{"compound": "AlAu2Zr3", "space_group": "Fd-3m", "system": "(111) facet, terminated by 3 Al, with Au beneath and, on the other side, Au-terminated, with 3 Zr beneath", "method": "r2SCAN", "average surface energy of the two slab faces [J m-2]": 1.77, "half the trace of the mean surface stress tensor (tensile positive) [N/m]": 1.0}
{"compound": "AlCu", "space_group": "P4/nmm", "method": "r2SCAN", "CIELAB lightness L*": 87, "a* coordinate in CIELAB color space": 1, "CIE 1976 b* coordinate": -2, "C*_ab": 2}
{"compound": "Rb2Se2Te", "space_group": "Cmc21", "system": "at 300 K", "method": "r2SCAN+rVV10", "median phonon mean free path for heat conduction [nm]": 9.4, "median v_g of heat-carrying phonons [km/s]": 1.5, "median heat-carrier lifetime [ps]": 5.7}
{"compound": "Ga3Hf2", "space_group": "Fdd2", "method": "r2SCAN", "compression modulus [GPa]": 129}
{"compound": "Mg2Pd9Sb", "space_group": "P4/mmm", "system": "antimony-121 Mössbauer spectra", "method": "r2SCAN", "isomer shift (IS) at the Sb site relative to InSb [mm/s]": 0.21, "quadrupole coupling eQV_zz at the Sb site [mm/s]": -0.37, "EFG V_zz (Sb) [×10²¹ V/m²]": 0.84, "EFG asymmetry parameter η at the Sb site": 0.00}
{"compound": "NbSn", "space_group": "P213", "method": "r2SCAN", "formation enthalpy [eV atom⁻¹]": -0.11}
{"compound": "chalcopyrite copper gallium ditelluride", "space_group": "I-42d", "method": "HSE06", "atomic volume [Å^3/atom]": 27.7}
{"compound": "Th2Tl", "space_group": "I4/mcm", "method": "PBEsol + spin-orbit coupling", "intrinsic resistivity at 300 K [μΩ cm]": 51.0}